Computed values

Q: What does r2SCAN+U give for LiCaNp2O8 (space group Cm, no. 8)?
A: The avg. Bader charge (Li) is 0.93 e, the avg. Bader charge (Ca) is 1.64 e, the avg. Bader charge (Np) is 2.90 e and the avg. Bader charge (O) is -1.04 e.

Task: estimate the r2SCAN+U+rVV10 result for MoCl5 (molybdenum pentachloride) (space group P-1, no. 2).
Answer: avg. Bader charge (Mo) 2.13 e and avg. Bader charge (Cl) -0.43 e

Task: estimate the DFT (r2SCAN) result for Hf2Zr4Ga3C3 (space group C2/c, no. 15).
Answer: avg. Bader charge (Hf) 1.66 e, avg. Bader charge (Zr) 1.66 e, avg. Bader charge (Ga) -1.10 e and avg. Bader charge (C) -2.22 e

Task: estimate the r2SCAN+rVV10 result for C7H5O2I (space group P21, no. 4).
Answer: avg. Bader charge (C) 0.19 e, avg. Bader charge (H) 0.21 e, avg. Bader charge (O) -1.21 e and avg. Bader charge (I) 0.09 e

Q: What does DFT (r2SCAN) give for C14 LaOs2?
A: The avg. Bader charge (La) is 1.39 e and the avg. Bader charge (Os) is -0.70 e.

Task: estimate the DFT (r2SCAN) result for Mg3Au2Zn3 (space group Cmcm).
Answer: avg. Bader charge (Mg) 1.56 e, avg. Bader charge (Au) -1.73 e and avg. Bader charge (Zn) -0.41 e

Q: What does DFT (r2SCAN) give for ScNi3Ga2 (space group P6/mmm, no. 191)?
A: The avg. Bader charge (Sc) is 1.64 e, the avg. Bader charge (Ni) is -0.52 e and the avg. Bader charge (Ga) is -0.03 e.

Task: estimate the DFT (r2SCAN) result for ordered Hf0.5Zr2.5N2 (space group C2/m, no. 12).
Answer: avg. Bader charge (Hf) 2.11 e, avg. Bader charge (Zr) 1.17 e and avg. Bader charge (N) -1.98 e

Task: estimate the DFT (r2SCAN) result for ordered Ni3Ge0.5Si0.5 (space group P4/mmm, no. 123).
Answer: avg. Bader charge (Ni) -0.10 e, avg. Bader charge (Ge) 0.15 e and avg. Bader charge (Si) 0.42 e

Task: estimate the DFT (r2SCAN) result for LaScAl4 (space group R-3m).
Answer: avg. Bader charge (La) 1.03 e, avg. Bader charge (Sc) 1.36 e and avg. Bader charge (Al) -0.60 e

Q: What does r2SCAN+U give for TlNi3O6 (space group C2/m, no. 12)?
A: The avg. Bader charge (Tl) is 1.63 e, the avg. Bader charge (Ni) is 1.45 e and the avg. Bader charge (O) is -1.00 e.

Q: What does r2SCAN+rVV10 give for Cs3NpSn2Te6 (space group C2/m, no. 12)?
A: The avg. Bader charge (Cs) is 0.75 e, the avg. Bader charge (Np) is 1.69 e, the avg. Bader charge (Sn) is 0.80 e and the avg. Bader charge (Te) is -0.92 e.

Task: estimate the DFT (r2SCAN) result for LaPd5Sb2 (space group Immm, no. 71).
Answer: avg. Bader charge (La) 1.67 e, avg. Bader charge (Pd) -0.43 e and avg. Bader charge (Sb) 0.24 e

Q: What does r2SCAN+U give for Cu2Ti3V(PO4)6 (space group P1, no. 1)?
A: The avg. Bader charge (Cu) is 1.06 e, the avg. Bader charge (Ti) is 2.51 e, the avg. Bader charge (V) is 2.13 e, the avg. Bader charge (P) is 3.91 e and the avg. Bader charge (O) is -1.47 e.

Task: estimate the DFT (r2SCAN) result for ZrNiZn2 (space group Cmcm, no. 63).
Answer: avg. Bader charge (Zr) 1.49 e, avg. Bader charge (Ni) -0.90 e and avg. Bader charge (Zn) -0.30 e

Q: What does r2SCAN+U give for FeIn(AsO4)2 (space group I-4m2, no. 119)?
A: The avg. Bader charge (Fe) is 2.04 e, the avg. Bader charge (In) is 2.14 e, the avg. Bader charge (As) is 2.82 e and the avg. Bader charge (O) is -1.23 e.

Task: estimate the r2SCAN+U result for Ca2CoZrO6 (space group P21/c).
Answer: avg. Bader charge (Ca) 1.60 e, avg. Bader charge (Co) 1.74 e, avg. Bader charge (Zr) 2.59 e and avg. Bader charge (O) -1.25 e

Q: What does r2SCAN+rVV10 give for Sn6GeF16 (space group C2/c, no. 15)?
A: The avg. Bader charge (Sn) is 1.63 e, the avg. Bader charge (Ge) is 2.80 e and the avg. Bader charge (F) is -0.79 e.

Q: What does DFT (r2SCAN) give for Mn3CoP4 (space group Pm, no. 6)?
A: The avg. Bader charge (Mn) is 0.71 e, the avg. Bader charge (Co) is 0.22 e and the avg. Bader charge (P) is -0.59 e.

Q: What does r2SCAN+rVV10 give for C13H10F3NO2 (space group P-1, no. 2)?
A: The avg. Bader charge (C) is 0.37 e, the avg. Bader charge (H) is 0.09 e, the avg. Bader charge (O) is -1.20 e, the avg. Bader charge (N) is -1.29 e and the avg. Bader charge (F) is -0.68 e.

Q: What does r2SCAN+rVV10 give for K2Cu2MgCl6 (space group C2/m, no. 12)?
A: The avg. Bader charge (K) is 0.87 e, the avg. Bader charge (Cu) is 0.59 e, the avg. Bader charge (Mg) is 1.74 e and the avg. Bader charge (Cl) is -0.78 e.

Task: estimate the DFT (r2SCAN) result for Ti2VMo3 (space group Cmmm).
Answer: avg. Bader charge (Ti) 1.08 e, avg. Bader charge (V) 0.60 e and avg. Bader charge (Mo) -0.92 e

Q: What does r2SCAN+rVV10 give for CsLuP2Se7 (space group C2)?
A: The avg. Bader charge (Cs) is 0.84 e, the avg. Bader charge (Lu) is 1.90 e, the avg. Bader charge (P) is 0.53 e and the avg. Bader charge (Se) is -0.54 e.

Task: estimate the DFT (r2SCAN) result for Y12Fe6Al (space group Im-3, no. 204).
Answer: avg. Bader charge (Y) 1.16 e, avg. Bader charge (Fe) -1.78 e and avg. Bader charge (Al) -2.49 e